First-principles data

When Se replacing P (Se_P) in NaP15 (space group P-1) (site multiplicity 2, Wyckoff letter i, coordinates 0.11, 0.91, 0.35) is calculated with r2SCAN+rVV10 with HSE06 band edges, the zero-phonon transition energy for hole capture by the q = 0 defect is 1.48 eV, the lattice relaxation energy for hole capture by the 0 charge state is 0.53 eV, the avg. phonon energy (h⁺ capture at q = 0) is 21 meV, the HR factor S, lower limit (h⁺ capture, charge state 0) is 25.5, the classical nonradiative hole-trapping barrier (defect charge 0 before capture) is 0.42 eV and the photoluminescence peak energy for radiative recombination of a valence-band hole with the defect in charge state 0 is 0.95 eV. We ran r2SCAN meta-GGA on Hf3TiN (space group Pm-3m) and found that its D(EF) is 0.56 per eV per atom. When Fr2NaAmBr6 (space group Fm-3m) is calculated with r2SCAN+rVV10, the atomic volume is 36.8 A^3/atom. We ran HSE06 hybrid DFT on electrons trapped by the film itself in amorphous SiNO (atomic ratio Si:N:O = 36.4:18.2:45.5) (site-to-site average) (remark: this method failed its lab check in oxides; a learned potential made the glass; HSE06 spreads holes too much in silica) and found that its acceptor level (0/-) above Ev is 4.62 eV, its acceptor level (0/-) below Ec is 0.84 eV, its double acceptor level (-/2-) above Ev is 4.15 eV, its double acceptor level (-/2-) below Ec is 1.30 eV, its transition level (0/2-) above Ev is 4.39 eV and its transition level (0/2-) below Ec is 1.07 eV.